[PET-MAD-S 1.6+D3(BJ) (machine-learned potential)] tetragonal K2BrI in P4/mmm, #123: volume of the conventional unit cell = 137.7 Å³, number of formula units Z = 1
[r²SCAN] tetragonal AcAgOS in P4/nmm, #129: conventional cell volume (8 atoms) = 160.8 Å³, volume per atom = 20.10 Å³